Tl4Se5Te in I4/m by SevenNet-l3i5 (machine-learned potential) => cell volume 587.5 Å³, number of atoms in the cell 20, volume per atom 29.38 Å³
Y3TiO in Pm-3m by MACE-MPA-0 (machine-learned potential) => unit cell volume (Z = 1) 111.2 Å³
CaMg2 in P63/mmc by BLYP => cell volume V (12 atoms) 344.8 Å³
In5As3Se3 in Cm by r2SCAN => volume of the unit cell 643.9 Å³, number of formula units Z 2
Sn2Sb2O5 in P2/m by r²SCAN+rVV10 => unit cell volume 1115 Å³, number of formula units Z 8, volume per atom 15.49 Å³
TaNb5 in P2/m by LDA => unit cell volume (Z = 1) 102.9 Å³
Ga3P2Bi in P3m1 by vdW-DF => unit cell volume 159.6 Å³, number of formula units Z 1
LaBi2 in C2/m by r2SCAN => volume of the conventional unit cell (12 atoms) 392.4 Å³
ZnIn2S4 in P-42m by HSE06 => cell volume (Z = 1) 170.0 Å³
Nb2RhCu3Al2 in P3m1 by PET-OMat-S (machine-learned potential) => unit-cell volume 119.1 Å³, number of formula units Z 1
Ag2TeS in Cmc2_1 by r2SCAN => conventional cell volume 398.7 Å³, number of formula units Z 4
Cd2HgSeTe2 in P3m1 by PET-OMat-S+D3(BJ) (machine-learned potential) => cell volume V (Z = 1) 197.0 Å³
GaMoO2 in P2_1/m by r2SCAN => conventional cell volume 848.2 Å³, number of atoms in the cell 72, volume per atom 11.78 Å³
Cu5S4Te in I-4 by MACE-MPA-0 (machine-learned potential) => unit-cell volume (20 atoms) 384.7 Å³, volume per atom 19.23 Å³
CsPd5AuI2 in P4/mmm by r2SCAN => unit cell volume 212.6 Å³, number of atoms in the cell 9
KLaSn2O6 in Pmm2 by PBEsol => volume of the conventional unit cell (Z = 1) 138.8 Å³
La3Zn2 in I4/mmm by PBEsol => unit cell volume 268.0 Å³, number of formula units Z 2, volume per atom 26.80 Å³
AlGaTe5 in I-4 by PBEsol+D3(BJ) => cell volume V (Z = 2) 393.7 Å³
CoPtGe in F-43m by HSE06 (remark: doubtful: a missing or small moment may come from starting with too little spin, or none) => unit-cell volume (Z = 4) 175.0 Å³
MnFe3 in P4/mmm by MEAM (force field) => unit cell volume 47.40 Å³, number of atoms in the cell 4
FeF2 in P42/mnm by PBEsol (remark: not the ground state) => cell volume V (6 atoms) 70.38 Å³, volume per atom 11.73 Å³
GeSi5 in C2/m by Tersoff (force field) => conventional cell volume (24 atoms) 490.4 Å³
La3AlCl3 in Pm-3m by r²SCAN+rVV10 => cell volume V (Z = 1) 214.1 Å³, volume per atom 30.58 Å³
Rh3PO7 in R3m by PBEsol => conventional cell volume (hexagonal axes) 405.2 Å³, number of atoms in the cell 33, volume per atom 12.28 Å³
Fe2P in I4/mcm by PBEsol => unit-cell volume (12 atoms) 129.8 Å³
Pd3HgC in Pm-3m by PBE => cell volume (Z = 1) 73.91 Å³
CsSnS3 in P-1 by PET-OMat-S (machine-learned potential) => unit-cell volume (10 atoms) 341.3 Å³
Dy2NiAs2 in P6_3/mmc by r2SCAN => volume of the unit cell (Z = 2) 204.3 Å³, volume per atom 20.43 Å³
Mg2LaTaO6 in R-3 by CAM-B3LYP => conventional cell volume (hexagonal axes) 385.4 Å³, number of atoms in the cell 30
NbZr2C in Cmcm by r2SCAN => cell volume V 268.1 Å³, number of atoms in the cell 16, volume per atom 16.75 Å³
NdMn2SiC in Cmcm by PBE => conventional cell volume 290.4 Å³, number of formula units Z 4
PdAl in P213 by PBEsol => volume of the unit cell (8 atoms) 114.1 Å³